Crystal	Space group	Functional	Result
Fe2AlGe	P4/mmm	PBEsol+DMFT	Sommerfeld coefficient 13.172 mJ/(mol K²)
cubic MnRuIrGe	F4̄3m	r²SCAN	energy above the hull (EAH) 19 meV/atom; cohesive energy E_c 5.49 eV atom⁻¹; density of states at the Fermi energy 0.34 per eV per atom; γ_band 3.20 mJ/(mol K²); crystallographic density D_x 12.79 g/cm3; formation energy per atom including spin-orbit coupling -0.347 eV atom⁻¹
CoAuIn	Imma	PBEsol+DMFT	Sommerfeld coefficient 21.711 mJ/(mol K²)
Y2Ge	Cmcm	a learned potential, harmonic, at constant volume, without any electrons' part, on a structure that the potential relaxed and DFT didn't	harmonic vibrational heat capacity at T = 298 K using a machine-learning force field (MLFF) 72.0 J/(mol K)